{"formula": "Ga1 N5 Sc3 Y1", "sg": "Imm2", "xc": "DFT-LDA", "calculated smallest direct gap [eV]": 0.729}
{"formula": "a-Si0.4N0.4O0.2", "case": "Fe_i center", "xc": "hybrid DFT (HSE06)", "remark": "this method missed its lab check in oxides; a learned potential made the glass", "standard deviation over sites of the vertical charge transition level above the VBM, charge +2 to +1 [eV]": 0.31, "standard deviation over sites of the vertical charge transition level above the VBM, charge +1 to 0 [eV]": 0.17, "standard deviation over sites of the vertical charge transition level above the VBM, charge 0 to +1 [eV]": 0.46}
{"formula": "Ba2 Cu1 Rh1", "sg": "Amm2", "xc": "DFT (r2SCAN)", "400–700 nm absorption cross section per volume of a sphere in water in the small-particle limit [μm²/μm³]": 18, "700–1350 nm absorption cross section per volume of a sphere in water in the small-particle limit [μm²/μm³]": 6.6}
{"formula": "Au1 Se1 Te2 Y4", "sg": "P2/m", "xc": "r2SCAN+rVV10", "formation enthalpy [eV/atom]": -1.5}
{"formula": "Pt3Ni", "sg": "Pmmm", "case": "(110) surface, 4.4 Å film", "xc": "PBEsol+DMFT", "largest screened d-shell local moment in the paramagnetic phase [μB]": 0.642, "max. d-shell μ_inst [μB]": 1.069}
{"formula": "Al5 As3 Se3", "sg": "Pmm2", "xc": "DFT (r2SCAN)", "remark": "without LO-TO splitting", "highest optical phonon frequency at Γ [cm⁻¹]": 425}
{"formula": "S1 Se2 Zr1", "sg": "P2_1/m", "case": "electrons", "xc": "HSE06 with spin–orbit coupling", "Seebeck coefficient at 900 K and a carrier concentration of 1e+18 cm⁻³ [uV/K]": -662, "Seebeck coefficient at 900 K and a carrier concentration of 1e+19 cm⁻³ [uV/K]": -469, "Seebeck coefficient at 900 K and a carrier concentration of 1e+20 cm⁻³ [uV/K]": -276, "Seebeck coefficient at 900 K and a carrier concentration of 1e+21 cm⁻³ [uV/K]": -119}
{"formula": "Al1 B6 V2", "sg": "P6/mmm", "xc": "DFT (PBEsol)", "ρ [g cm⁻³]": 4.57, "signed distance to the hull of all other phases (positive above) [meV per atom]": 37, "total density of states (TDOS) at E_F [per eV per atom]": 0.32}